{"compound": "Ba2CuGa3", "space_group": "Pmm2, No. 25", "method": "DFT-r2SCAN", "net magnetic moment per formula unit [μB]": 0.69}
{"compound": "Tb2Fe2CSi2", "space_group": "C2/m, No. 12", "method": "HISS", "remark": "other calculations of this phase find no net moment", "net magnetic moment per formula unit [μB]": 12.56}
{"compound": "SrPt2Al2", "space_group": "P4/nmm, No. 129", "method": "DFT-r2SCAN", "net magnetic moment per formula unit [μB]": 0.00}
{"compound": "Nb6Si5", "space_group": "Ibam, No. 72", "method": "DFT-r2SCAN", "net magnetic moment per formula unit [μB]": 0.00}
{"compound": "Ba4Fe3Cr(SO4)8", "space_group": "P1, No. 1", "method": "r2SCAN+U", "remark": "the magnetic order is undecided", "net magnetic moment per formula unit [μB]": 8.00}
{"compound": "Fe2MoMn", "space_group": "Immm, No. 71", "method": "DFT-PBEsol", "remark": "another spin order may be lower", "net magnetic moment per formula unit [μB]": 4.96}
{"compound": "MoRe3Al4", "space_group": "P4mm, No. 99", "method": "DFT-PBE", "net magnetic moment per formula unit [μB]": 0.00}
{"compound": "Hf9PdZn3Pb", "space_group": "Cmcm, No. 63", "method": "DFT-r2SCAN", "net magnetic moment per formula unit [μB]": 0.00}
{"compound": "Ga(NO2)(NO3)4", "space_group": "C2", "method": "r2SCAN+rVV10", "net magnetic moment per formula unit [μB]": 0.00}
{"compound": "ThCd3", "space_group": "Pm-3m, No. 221", "method": "DFT-r2SCAN", "net magnetic moment per formula unit [μB]": 0.00}
{"compound": "CaLaIO6", "space_group": "P-31c, No. 163", "method": "DFT-PBE", "net magnetic moment per formula unit [μB]": 0.00}
{"compound": "LaScSb", "space_group": "I4/mmm, No. 139", "method": "DFT-r2SCAN", "net magnetic moment per formula unit [μB]": 1.81}
{"compound": "B7O3N5", "space_group": "P-6m2", "method": "DFT-r2SCAN", "net magnetic moment per formula unit [μB]": 0.00}
{"compound": "Sr2SnFeO6", "space_group": "Fm-3m, No. 225", "method": "DFT (LDA)", "net magnetic moment per formula unit [μB]": 4.00}
{"compound": "Mg3Pt17Ga4", "space_group": "Pmmm, No. 47", "method": "DFT-r2SCAN", "net magnetic moment per formula unit [μB]": 0.00}
{"compound": "FePtPdMn", "space_group": "I-4m2, No. 119", "method": "OFR2", "remark": "another spin order may be lower", "net magnetic moment per formula unit [μB]": 0.56}
{"compound": "WTiV2Se8", "space_group": "C2/m, No. 12", "method": "DFT-PBE", "remark": "another spin order may be lower", "net magnetic moment per formula unit [μB]": 3.45}
{"compound": "Sc3Co", "space_group": "P212121, No. 19", "method": "DFT-r2SCAN", "net magnetic moment per formula unit [μB]": 0.00}
{"compound": "BiMoO4Cl", "space_group": "C2/m, No. 12", "method": "HSE06+D3", "net magnetic moment per formula unit [μB]": 0.00}
{"compound": "Sn3BN3", "space_group": "P63/m, No. 176", "method": "DFT-r2SCAN", "net magnetic moment per formula unit [μB]": 0.00}
{"compound": "BaAgTeF", "space_group": "P4/nmm", "method": "r2SCANh", "net magnetic moment per formula unit [μB]": 0.00}
{"compound": "cobalt monophosphide", "space_group": "Pnma, No. 62", "method": "PBE+U", "net magnetic moment per formula unit [μB]": 0.33}
{"compound": "Fe2Ir3Al", "space_group": "P-3m1, No. 164", "method": "DFT-r2SCAN", "net magnetic moment per formula unit [μB]": 4.78}
{"compound": "Cr5Ru3", "space_group": "Cmmm", "method": "mTASK", "remark": "doubtful; another spin order may be lower", "net magnetic moment per formula unit [μB]": 14.19}
{"compound": "magnesium aluminate", "space_group": "R3m, No. 160", "method": "DFT-r2SCAN", "net magnetic moment per formula unit [μB]": 0.00}
{"compound": "Mn2CrGe2N5", "space_group": "P21", "method": "r2SCAN+rVV10", "net magnetic moment per formula unit [μB]": 0.00}
{"compound": "Li5CuS3", "space_group": "Pm", "method": "DFT-r2SCAN", "net magnetic moment per formula unit [μB]": 0.00}
{"compound": "Pb7Mn4O15", "space_group": "Pc, No. 7", "method": "r2SCAN+U", "remark": "the magnetic order is undecided", "net magnetic moment per formula unit [μB]": 12.00}
{"compound": "BaZn3O4", "space_group": "Ama2", "method": "r2SCAN+rVV10", "net magnetic moment per formula unit [μB]": 0.00}
{"compound": "TiWO2(PO4)2", "space_group": "Pc, No. 7", "method": "r2SCAN+rVV10", "net magnetic moment per formula unit [μB]": 0.00}
{"compound": "CuGa5Se8", "space_group": "P-42m, No. 111", "method": "DFT-r2SCAN", "net magnetic moment per formula unit [μB]": 0.00}
{"compound": "InGaS3", "space_group": "Ama2", "method": "r2SCAN+rVV10", "net magnetic moment per formula unit [μB]": 0.00}